Calculated properties

- Y8AsTe3S3 (space group R-3m): r²SCAN+rVV10 (remark: metallic, and in good metals electrons carry most of the heat) bulk over shear modulus 1.70, longitudinal sound speed 4.92 km/s, transverse sound speed 2.83 km/s, mean sound speed 3.14 km/s, Debye temperature 315 K, minimum lattice thermal conductivity 0.67 W/(m K)
- tetragonal Mn₅B₂P (space group I4/mcm): r2SCAN meta-GGA (remark: metallic, and in good metals electrons carry most of the heat) bulk over shear modulus 1.35, longitudinal sound speed 7.31 km/s, transverse sound speed 4.46 km/s, mean sound speed 4.92 km/s, Debye temperature 682 K, minimum lattice thermal conductivity 2.0 W/(m K)
- monoclinic In₂Ag₃Ca (space group C2/m): r2SCAN meta-GGA (remark: metallic, and in good metals electrons carry most of the heat) bulk over shear modulus 3.06, longitudinal sound speed 3.52 km/s, transverse sound speed 1.68 km/s, mean sound speed 1.89 km/s, Debye temperature 201 K, minimum lattice thermal conductivity 0.49 W/(m K)
- Mg2HfFeRh4 (space group P4/mmm): r2SCAN meta-GGA (remark: metallic, and in good metals electrons carry most of the heat) bulk over shear modulus 1.97, longitudinal sound speed 5.44 km/s, transverse sound speed 2.99 km/s, mean sound speed 3.34 km/s, Debye temperature 404 K, minimum lattice thermal conductivity 1.1 W/(m K)